First-principles data

crystal, symmetry, functional, result
AlGe, "Cmcm, orthorhombic", r2SCAN meta-GGA, unit cell volume (160 atoms) 3142 Å³
CdIn2GeAs4, "I-42m, tetragonal", r2SCAN meta-GGA, unit cell volume (16 atoms) 429.8 Å³; volume per atom 26.86 Å³